formula; space group; functional; result
Co2Ag2In3Al3; Pm; PBEsol; "conventional cell volume 173.4 Å³; number of atoms in the cell 10"
orthorhombic Ba₂Se₅V₂; Pnma, No. 62; r2SCAN; conventional cell volume (Z = 4) 1037 Å³
Cd5S3Se2; I-4m2; PBEsol; conventional cell volume (20 atoms) 520.3 Å³
tetragonal barium metatantalate; P4/mmm, No. 123; r2SCAN; "conventional cell volume 127.2 Å³; number of atoms in the cell 9"
triclinic BiCuO₈W₂; P1̄, No. 2; HSE06; conventional cell volume (Z = 1) 161.9 Å³
trigonal Cl₆CsHgIn; P312, No. 149; r2SCAN; conventional cell volume (9 atoms) 311.8 Å³
SnBrF; Pnma; B3LYP; conventional cell volume (Z = 4) 680.2 Å³
tetragonal Ir₂P₂Pm; P4/nmm, No. 129; r2SCAN; conventional cell volume (Z = 2) 164.6 Å³
AuAsSn2O6; Pmm2; PBEsol; "conventional cell volume 131.4 Å³; number of formula units Z 1"
tetragonal As₂CdZn₂; P4̄2m, No. 111; SevenNet-0 (machine-learned potential); "conventional cell volume 232.8 Å³; number of atoms in the cell 10; volume per atom 23.28 Å³"
orthorhombic CuLu₂S₄Tl; Cmcm, No. 63; r2SCAN; conventional cell volume (32 atoms) 702.4 Å³
orthorhombic Pd₃Si₃TaTi₂; Amm2, No. 38; r2SCAN; conventional cell volume (Z = 2) 267.4 Å³